## CoPd3 (I4/mmm)
HSE06 results
net magnetic moment: 3.12 μB/formula unit

## Cs2CdTiSe4 (C2/c, no. 15)
r2SCAN results
total magnetic moment: 0.00 μB per formula unit